With DFT (r2SCAN), we obtain for monoclinic BiGa3In (C2/m) an ε1 at 633 nm of -34 and an imaginary part of the dielectric function at 633 nm of 27.

Calculations on LaMgRh2Si2 (P-3m1) with DFT (r2SCAN) yield an ε1 at 633 nm of 5.3 and an imaginary part of the dielectric function at 633 nm of 14.

With DFT (r2SCAN), we obtain for tetragonal Ag2BiIn2 (P4/mbm) an ε1 at 633 nm of -29 and an imaginary part of the dielectric function at 633 nm of 26.

With DFT (r2SCAN), we obtain for hexagonal FeGa3Ta2 (P63/mmc) an ε1 at 633 nm of 5.1 and an imaginary part of the dielectric function at 633 nm of 19.

With DFT (r2SCAN), we obtain for trigonal CPSb2Zr4 (P-3m1) an ε1 at 633 nm of 5.6 and an imaginary part of the dielectric function at 633 nm of 18.

Calculations on Y2PdAl8 (P4/mmm) with DFT (r2SCAN) yield an ε1 at 633 nm of 6.6 and an imaginary part of the dielectric function at 633 nm of 26.

Calculations on Y3Hf3CoTe2 (P-62m) with DFT (r2SCAN) yield an ε1 at 633 nm of 8.0 and an imaginary part of the dielectric function at 633 nm of 14.

Calculations on tetragonal Al5RhV (P4/mmm) with DFT (r2SCAN) yield an ε1 at 633 nm of 3.1 and an imaginary part of the dielectric function at 633 nm of 18.

Calculations on hexagonal BaNi3Si2 (P63/mmc) with DFT (r2SCAN) yield an ε1 at 633 nm of -2.2 and an imaginary part of the dielectric function at 633 nm of 10.

Calculations on tetragonal Mg2PPd4Pt2 (I4/mmm) with DFT (r2SCAN) yield an ε1 at 633 nm of -7.0 and an imaginary part of the dielectric function at 633 nm of 15.

Calculations on orthorhombic BMgRu (Fddd) with DFT (r2SCAN) yield an ε1 at 633 nm of 5.0 and an imaginary part of the dielectric function at 633 nm of 21.

Calculations on BaNiRhP2 (I-4m2) with DFT (r2SCAN) yield an ε1 at 633 nm of -0.23 and an imaginary part of the dielectric function at 633 nm of 6.5.

Calculations on Ba2ScInO6 (Fm-3m) with DFT (r2SCAN) yield an ε1 at 633 nm of -0.45 and an imaginary part of the dielectric function at 633 nm of 0.53.

Calculations on Zr4ZnC3 (P63/mmc) with DFT (r2SCAN) yield an ε1 at 633 nm of 3.8 and an imaginary part of the dielectric function at 633 nm of 9.8.

Calculations on tetragonal CdNi2Pr2 (P4/mbm) with DFT (r2SCAN) yield an ε1 at 633 nm of -4.7 and an imaginary part of the dielectric function at 633 nm of 23.

With DFT (r2SCAN), we obtain for tetragonal Ni4Rh3 (I4/mmm) an ε1 at 633 nm of -20 and an imaginary part of the dielectric function at 633 nm of 25.

Calculations on rhombohedral Ag4In3Mg2 (R-3m) with DFT (r2SCAN) yield an ε1 at 633 nm of -11 and an imaginary part of the dielectric function at 633 nm of 25.

With DFT (r2SCAN), we obtain for monoclinic Pt2RhW2 (C2/m) an ε1 at 633 nm of -2.1 and an imaginary part of the dielectric function at 633 nm of 28.

Calculations on trigonal Ga2MgPd2Sc (P-3m1) with DFT (r2SCAN) yield an ε1 at 633 nm of -8.2 and an imaginary part of the dielectric function at 633 nm of 12.

With DFT (r2SCAN), we obtain for monoclinic CNS2Y4 (P2/m) an ε1 at 633 nm of 6.5 and an imaginary part of the dielectric function at 633 nm of 2.5.

Calculations on monoclinic PdSbSn (P21/c) with DFT (r2SCAN) yield an ε1 at 633 nm of 0.70 and an imaginary part of the dielectric function at 633 nm of 32.

Calculations on tetragonal Au7Ca2Cu (P-4m2) with DFT (r2SCAN) yield an ε1 at 633 nm of -4.7 and an imaginary part of the dielectric function at 633 nm of 11.

Calculations on Ca4Ga2N (I41/amd) with DFT (r2SCAN) yield an ε1 at 633 nm of 3.8 and an imaginary part of the dielectric function at 633 nm of 17.

Calculations on cubic Ba8In3 (Pm-3m) with DFT (r2SCAN) yield an ε1 at 633 nm of -2.7 and an imaginary part of the dielectric function at 633 nm of 7.4.

With DFT (r2SCAN), we obtain for tetragonal AlSc2Si2 (P4/mbm) an ε1 at 633 nm of 10 and an imaginary part of the dielectric function at 633 nm of 22.

Calculations on tetragonal Al4AuCa2Pd3 (P-4m2) with DFT (r2SCAN) yield an ε1 at 633 nm of -13 and an imaginary part of the dielectric function at 633 nm of 9.8.

Calculations on CaPd3Au (Imma) with DFT (r2SCAN) yield an ε1 at 633 nm of -2.9 and an imaginary part of the dielectric function at 633 nm of 19.

Calculations on hexagonal BGa3Ta5 (P63/mcm) with DFT (r2SCAN) yield an ε1 at 633 nm of 6.7 and an imaginary part of the dielectric function at 633 nm of 23.

With DFT (r2SCAN), we obtain for Ti3NiO (Cmcm) an ε1 at 633 nm of -2.7 and an imaginary part of the dielectric function at 633 nm of 22.

With DFT (r2SCAN), we obtain for tetragonal Au4GaLa5 (P4/mmm) an ε1 at 633 nm of -7.1 and an imaginary part of the dielectric function at 633 nm of 18.

With DFT (r2SCAN), we obtain for orthorhombic RuSiZr (Pnma) an ε1 at 633 nm of 9.0 and an imaginary part of the dielectric function at 633 nm of 22.

Calculations on tetragonal Ca3Mg2Zn (P4/mmm) with DFT (r2SCAN) yield an ε1 at 633 nm of -7.0 and an imaginary part of the dielectric function at 633 nm of 9.7.